Calculated properties

Ga7AuCu8O16 (P1) by r²SCAN -> volume of the unit cell 399.0 Å³, number of formula units Z 1, volume per atom 12.47 Å³
Ta6TeS3 (Amm2) by r2SCAN+D3(BJ) -> volume of the unit cell 377.0 Å³, number of formula units Z 2
BiPd (Fm-3m) by GGA-PBEsol -> volume of the unit cell 178.7 Å³, number of atoms in the cell 8, volume per atom 22.34 Å³
NbTa2CN2 (Amm2) by PET-OMAD-S (machine-learned potential) -> volume of the unit cell 137.7 Å³, number of formula units Z 2
Rh4Cr (I4/m) by GGA-PBEsol -> volume of the unit cell 131.7 Å³, number of atoms in the cell 10
CuSn3O4 (P4/mmm) by MACE-MPA-0 (machine-learned potential) -> volume of the unit cell (8 atoms) 146.9 Å³
HfMgSi (P63/mmc) by PET-MAD-S 1.6 (machine-learned potential) -> volume of the unit cell (6 atoms) 105.2 Å³
L10 PdPt (P4/mmm) by r²SCAN -> volume of the unit cell 30.19 Å³, number of formula units Z 1
SnNiRe (P-42m) by PET-OMat-S (machine-learned potential) -> volume of the unit cell 205.4 Å³, number of atoms in the cell 12
SnSe2O6 (Pa-3) by GGA-PBEsol -> volume of the unit cell (Z = 4) 558.9 Å³, volume per atom 15.52 Å³
L10 CoPt (P4/mmm) by r²SCAN -> volume of the unit cell 26.86 Å³, number of formula units Z 1
HfPo (Fm-3m) by GGA-PBEsol -> volume of the unit cell 210.3 Å³, number of formula units Z 4, volume per atom 26.28 Å³
BaSrCa2Zn2Te6 (Amm2) by r²SCAN -> volume of the unit cell 790.1 Å³, number of formula units Z 2, volume per atom 32.92 Å³
Sn2Au5Ag (I4/mmm) by HSE -> volume of the unit cell (16 atoms) 304.2 Å³, volume per atom 19.01 Å³
TiHf3O8 (P4/mmm) by PET-MAD-S 1.6 (machine-learned potential) -> volume of the unit cell 124.6 Å³, number of atoms in the cell 12
wolframite-type MoMnO4 (P2/c) by PBE+U -> volume of the unit cell 143.8 Å³, number of formula units Z 2
PtNiPd2Ge4 (Pm) by optB88-vdW -> volume of the unit cell 129.7 Å³, number of formula units Z 1
Zn2MgS2Se (I-4m2) by PBE0 -> volume of the unit cell 261.9 Å³, number of atoms in the cell 12, volume per atom 21.83 Å³
AuPd3 (I4/mmm) by optB88-vdW -> volume of the unit cell 127.2 Å³, number of formula units Z 2, volume per atom 15.91 Å³
SbTe4 (P4/mcc) by GGA-PBEsol -> volume of the unit cell 307.8 Å³, number of atoms in the cell 10
BeThSi (I41md) by r2SCAN+rVV10 -> volume of the unit cell 228.6 Å³, number of atoms in the cell 12, volume per atom 19.05 Å³
wurtzite CdS (P63mc) by LDA -> volume of the unit cell 94.97 Å³, number of formula units Z 2
AlGaSrS4 (P4/nbm) by mBEEF -> volume of the unit cell (Z = 2) 335.7 Å³
SnCdTe2 (Cmmm) by GGA-PBE -> volume of the unit cell (Z = 6) 729.1 Å³
WSnS2Se2 (P3m1) by PBE+D3(BJ) -> volume of the unit cell 125.4 Å³, number of formula units Z 1
Sn7C (P-43m) by AM05+SOC -> volume of the unit cell (8 atoms) 236.6 Å³, volume per atom 29.58 Å³
ZnPbSrI6 (P1) by r2SCAN+rVV10 -> volume of the unit cell (9 atoms) 377.9 Å³, volume per atom 41.99 Å³
Sn3As2Se3S3 (P1) by LDA -> volume of the unit cell (Z = 1) 274.8 Å³
TiTaNb2Co4 (Amm2) by PET-MAD-S 1.6 (machine-learned potential) -> volume of the unit cell (Z = 2) 218.3 Å³
Pt2ScSi (Pnma) by r²SCAN -> volume of the unit cell 256.3 Å³, number of formula units Z 4, volume per atom 16.02 Å³
GeSi12C (R3m) by GGA-PBEsol -> volume of the unit cell (hexagonal axes) 789.8 Å³, number of formula units Z 3
Sn2HfO6 (Pbcn) by r2SCAN+rVV10 -> volume of the unit cell 429.1 Å³, number of formula units Z 4